First-principles data

According to r2SCAN+rVV10, rhombohedral NaBiS₂ (sodium bismuth disulfide) [#166] has a total magnetic moment per formula unit of 0.00 μB. At the HSE06 level, trigonal CsCu₃Se₂ [#164] shows a total magnetic moment per formula unit of 0.00 μB. According to r2SCAN, monoclinic LiH₂Cl₃ [#15] has a total magnetic moment per formula unit of 0.00 μB. At the PBEsol level, monoclinic SbAsO₄ [#11] shows a total magnetic moment per formula unit of 0.00 μB. At the r2SCAN level, orthorhombic TlAgThS₃ [#63] shows a total magnetic moment per formula unit of 0.00 μB. At the r2SCAN level, rhombohedral InSbTe₃ [#160] shows a total magnetic moment per formula unit of 0.00 μB. According to r2SCAN, orthorhombic Pb₂ZrRuO₆ [#25] (remark: another spin order may be lower) has a total magnetic moment per formula unit of 2.03 μB. According to PBE, hexagonal TbRhSn [#189] (remark: 4f moments left out) has a total magnetic moment per formula unit of 0.00 μB. According to r2SCAN, monoclinic Fe₃Ni₄As₄ [#12] has a total magnetic moment per formula unit of 0.00 μB. According to r2SCAN, orthorhombic TaMnSi₂ [#62] has a total magnetic moment per formula unit of 0.00 μB. According to HSE06, orthorhombic GeS [Pnma] has a total magnetic moment per formula unit of 0.00 μB. At the r2SCAN level, hexagonal Li₁₃Ni₂N₅ [#191] shows a total magnetic moment per formula unit of 2.01 μB. According to r2SCAN+rVV10, monoclinic ScIrSbTe₅ [#12] has a total magnetic moment per formula unit of 0.00 μB. At the PBE level, rhombohedral MgBe₄BN₂ [#166] shows a total magnetic moment per formula unit of 0.00 μB. At the r2SCAN level, orthorhombic Nb₂MoMn [#51] shows a total magnetic moment per formula unit of 0.00 μB. At the r2SCAN level, monoclinic CsLi₃(N₃)₄ [#5] shows a total magnetic moment per formula unit of 0.00 μB. According to r2SCAN, orthorhombic Sc₂Ni₂Hg [#65] has a total magnetic moment per formula unit of 0.00 μB. At the HSE12s level, NbMnRuIr [F-43m] shows a total magnetic moment per formula unit of 4.97 μB. At the r2SCAN level, tetragonal Co₃Pt₄Sb [#139] shows a total magnetic moment per formula unit of 0.00 μB. At the r2SCAN level, hexagonal Sc₃Zr₂In₃ [#193] shows a total magnetic moment per formula unit of 0.00 μB. At the PBE level, Ag2TeS [Pca21] shows a total magnetic moment per formula unit of 0.00 μB. According to PBEsol, cubic Hf₄Ir₄Co₄Zn₃In [#215] (remark: another spin order may be lower) has a total magnetic moment per formula unit of 1.29 μB. At the r2SCAN+SOC level, Heusler FeCo₂Ge [#225] shows a total magnetic moment per formula unit of 6.00 μB. At the r2SCAN level, monoclinic Rb₂NaBa₂BiI₄ [#10] shows a total magnetic moment per formula unit of 0.00 μB.